First-principles data

With PBEsol, we obtain for HfAuZn2 (F-43m) a formation energy of -0.3 eV/atom.
Calculations on CuRuF7 (copper ruthenium fluoride) (Imma, #74) with r2SCAN yield a formation energy of -1.9 eV/atom.
Calculations on Zr5CoSb3 (zirconium cobalt antimonide) (P63/mcm, #193) with PBEsol yield a formation energy of -0.8 eV/atom.
In experiments on CaTe (B1, Fm-3m), the formation enthalpy is -263.6 kJ/mol (298.15 K). With r2SCAN, we obtain for CaTe (P63/mmc) a formation energy of -1.9 eV/atom.
With r2SCAN, we obtain for the Ta-Pd-Al compound TaPd5Al4 (P4/mmm, #123) a formation energy of -0.8 eV/atom.
Calculations on SrLa2PtO5 (strontium lanthanum platinum oxide) (P4/mbm, #127) with r2SCAN yield a formation energy of -2.9 eV/atom.
With r2SCAN+rVV10, we obtain for SrAgP (strontium silver phosphide) (P63/mmc, #194) a formation energy of -0.9 eV/atom.
Calculations on a random alloy of SrBi1.5Sb0.5O6 (P-31m) with r2SCAN yield a formation energy of -1.6 eV/atom.
Calculations on Cs3Ag2NiCl9 (cesium silver nickel chloride) (P-3m1, #164) with r2SCAN+U+rVV10 yield a formation energy of -1.4 eV/atom.
Calculations on the Sc-Co-Ni compound Sc3Co2Ni (P4/mmm, #123) with r2SCAN yield a formation energy of -0.4 eV/atom.
With r2SCAN, we obtain for the Fe-Rh-Ir-Ga compound FeRhIrGa (F-43m, #216) a formation energy of -0.5 eV/atom.
Calculations on the La-Ir-Au compound La3IrAu (Pnma, #62) with r2SCAN yield a formation energy of -0.8 eV/atom.
With r2SCAN, we obtain for CsZr6Se8 (P-3) a formation energy of -1.6 eV/atom.
Calculations on Mg3Ag2Au2 (C2/m) with r2SCAN yield a formation energy of -0.4 eV/atom.
Calculations on the Pt-Ag-Zn compound Pt5AgZn6 (Cmmm, #65) with r2SCAN yield a formation energy of -0.5 eV/atom.
Calculations on Ca6Sn2O (calcium tin oxide) (P-3m1, #164) with MACE-MPA-0 (machine-learned potential) yield a formation energy of -1.1 eV/atom.